DFT results

formula, symmetry, system, theory, remark, result, expt.
Ti2GeC MAX phase, P63/mmc, spin-orbit: if heavy, anisotropic Eliashberg theory in r2SCAN, -, "anisotropic Eliashberg T_c (r2SCAN, with any spin-orbit correction) 0.5 K", -
AgZnCrF6, P-31c, T/K = 300, r2SCAN+U, -, lattice thermal conductivity κ_L 1.7 W m⁻¹ K⁻¹; isotopically pure κ_ph 1.7 W m⁻¹ K⁻¹; lattice thermal conductivity at a grain size of 100 nm 1.5 W m⁻¹ K⁻¹; lattice thermal diffusivity 0.65 mm²/s; constant-volume volumetric heat capacity ρc_v 2.57 MJ/(m³ K); heat-capacity-weighted mean anharmonic linewidth relative to frequency (%) 4.0, -
ordered PbZr0.5Ti0.5O3, R3m, "Ce incorporated on the Pb sublattice, 3a (0, 0, 0.5), allowed μ_i giving the lowest defect ΔH_f", r2SCAN with HSE06 band edges, further charges may be stable, E_form (E_F at midgap) 0.29 eV, -
Zn2GaCr3Te8, R-3m, "(0001) face, Ga-terminated, with Zn beneath and, on the other side, Zn-terminated, with 4 Te beneath", r2SCAN+rVV10, -, mean specific surface energy 0.52 J/m²; half the trace of the mean surface stress tensor (tensile positive) 0.5 N/m, -
La2In5Sn, Pbam, -, r2SCAN, -, formation energy -0.6 eV atom⁻¹, -
PdH, Fm-3m, -, revTPSS, -, polycrystalline shear modulus G 51.6 GPa; polycrystalline Young's modulus E 143 GPa; isotropic transverse contraction ratio 0.381; elastic tensor component C11 247 GPa; elastic tensor component C12 178 GPa; elastic tensor component C13 178 GPa, -
WMo2S5Te, P3m1, +0.5% (0001) biaxial strain, LDA, -, mean atomic volume 18 Å³/atom, -
Ba3SrNb2O9, P-3m1, -, r2SCAN+SOC, -, hole-band spin splitting 0.00 meV; valence-band spin-splitting coefficient α 0.00 eV Å; conduction-band split-off energy 0.068 eV; spin splitting of the conduction band 0.00 meV; conduction-band spin-splitting coefficient α 0.00 eV Å, -
ordered Ba0.75Sr0.25Po, Cmmm, -, r2SCAN+rVV10, -, electron effective mass along b 0.37 m_e; electron effective mass along the a axis 0.38 m_e; m_e*[001] 0.38 m_e, -
glassy Hf0.36Zr0.28Y0.2Sc0.16O1.82, -, -, r2SCAN+rVV10, a learned potential made the glass, minimum thermal conductivity at 300 K (Cahill-Pohl model) 0.97 W m⁻¹ K⁻¹; high-T Cahill-Watson-Pohl minimum thermal conductivity 1.1 W m⁻¹ K⁻¹; longitudinal speed of sound 5.25 km s⁻¹; shear sound velocity 2.75 km s⁻¹, -
NbCo2Cu, P4/mmm, same cell size and shape as NbRh2Cu, LDA, -, magnetic moment 0.0 μB per atom, -
ordered chalcopyrite zinc tin phosphide, -, -, HSE06, -, theoretical lowest direct bandgap 1.68 eV, band gap = 1.45 eV (chalcopyrite)
PdTcI6, C2/m, -, r2SCAN+rVV10, -, magnetic moment 0.0 μB per atom, -
ordered Ba0.875Sr0.125TiO3, I4mm, -, HSE06, -, theoretical band-gap energy (incl. SOC) 3.32 eV, -
BaIn2P2, P21/m, -, r2SCAN+rVV10, -, isochoric specific heat capacity (298 K) 0.273 J/(g K), -
K3V5O14, P31m, -, r2SCAN, -, shortest V–O distance 1.60 Å; shortest K–O distance 2.83 Å, -